Task: estimate the r²SCAN+rVV10 result for LaIrSb (space group I4$_{1}$md).
Answer: absolute value of the nuclear quadrupole coupling constant of antimony 29.4 MHz and highest zero-field quadrupole resonance frequency of the Sb nuclei 7.88 MHz

Q: What does r²SCAN+U+rVV10 give for NiZrBr6 (space group P-31m)?
A: The absolute value of the nuclear quadrupole coupling constant of zirconium is 8.15 MHz, the highest zero-field quadrupole resonance frequency of the Zr nuclei is 2.45 MHz, the EFG tensor eigenvalue V$_{zz}$ for Br is -18.8 ×10²¹ V/m², the η$_{Q}$(Br) is 0.63, the absolute value of the nuclear quadrupole coupling constant of bromine is 140 MHz and the highest zero-field quadrupole resonance frequency of the Br nuclei is 74.7 MHz.